r2SCAN+U shifted to the HSE06 gap predicts that Sr₂LaWO₆ (P-1, no. 2) has a computed energy difference ΔE (absorption onset minus band gap) of 0.44 eV, an E_onset (direct absorption, α = 10/μm) of 1.13 eV, an α_direct at λ = 589 nm of 0.22 per μm and a limiting efficiency of a 0.5-micrometre-thick solar cell based on the direct absorption spectrum of 6.1 %.
r2SCAN+U shifted to the HSE06 gap gives Co₂Mn₃Ti(PO₄)₆ (P1, no. 1) a computed energy difference ΔE (absorption onset minus band gap) of 0.20 eV, an E_onset (direct absorption, α = 10/μm) of 2.43 eV, an α_direct at λ = 589 nm of 0.00 per μm and a limiting efficiency of a 0.5-micrometre-thick solar cell based on the direct absorption spectrum of 13.2 %.
r2SCAN+rVV10 shifted to the HSE06 gap gives TaSe₂ (Fmm2, no. 42) a computed energy difference ΔE (absorption onset minus band gap) of 0.10 eV, an E_onset (direct absorption, α = 10/μm) of 0.69 eV, an α_direct at λ = 589 nm of 9.0 per μm and a limiting efficiency of a 0.5-micrometre-thick solar cell based on the direct absorption spectrum of 13.5 %.
r2SCAN shifted to the HSE06 gap predicts that Li₂MgPuSe₄ (P2/m, no. 10) has a computed energy difference ΔE (absorption onset minus band gap) of 0.25 eV, an E_onset (direct absorption, α = 10/μm) of 1.76 eV, an α_direct at λ = 589 nm of 14 per μm and a limiting efficiency of a 0.5-micrometre-thick solar cell based on the direct absorption spectrum of 26.0 %.
r2SCAN shifted to the HSE06 gap predicts that Na₂Cr₂PuS₆ (C2/m, no. 12) has a computed energy difference ΔE (absorption onset minus band gap) of 0.30 eV, an α_direct at λ = 589 nm of 0.00 per μm and a limiting efficiency of a 0.5-micrometre-thick solar cell based on the direct absorption spectrum of 15.1 %.
r2SCAN+rVV10 shifted to the HSE06 gap predicts that Rb₅CoO₂Se (P4/mmm, no. 123) has a computed energy difference ΔE (absorption onset minus band gap) of 0.00 eV, an E_onset (direct absorption, α = 10/μm) of 2.44 eV, an α_direct at λ = 589 nm of 0.00 per μm and a limiting efficiency of a 0.5-micrometre-thick solar cell based on the direct absorption spectrum of 15.2 %.
r2SCAN shifted to the HSE06 gap predicts that ordered Mg₀.₂₅Cd₀.₇₅O (Cmmm, no. 65) has a computed energy difference ΔE (absorption onset minus band gap) of 1.52 eV, an E_onset (direct absorption, α = 10/μm) of 3.34 eV, an α_direct at λ = 589 nm of 0.053 per μm and a limiting efficiency of a 0.5-micrometre-thick solar cell based on the direct absorption spectrum of 4.0 %.
r2SCAN+rVV10 shifted to the HSE06 gap predicts that Cs2La2Te3S (P3m1) has a computed energy difference ΔE (absorption onset minus band gap) of 0.51 eV, an E_onset (direct absorption, α = 10/μm) of 2.90 eV, an α_direct at λ = 589 nm of 0.00 per μm and a limiting efficiency of a 0.5-micrometre-thick solar cell based on the direct absorption spectrum of 7.5 %.